Calculated properties

compound; symmetry; method; result
monoclinic HfNbSnS6; Cm, No. 8; rev-vdW-DF2; "unit cell volume 388.5 Å³; number of formula units Z 2; volume per atom 21.58 Å³"
TiNb4N5; Immm; PET-MAD-S 1.6 (machine-learned potential); "volume of the conventional unit cell (20 atoms) 210.1 Å³; volume per atom 10.51 Å³"
RhNiCu2; Fm-3m; DFT-r2SCAN; "unit cell volume 191.5 Å³; number of formula units Z 4"
LiO3Cl; P21/m; MACE-MPA-0 (machine-learned potential); cell volume V (Z = 2) 133.7 Å³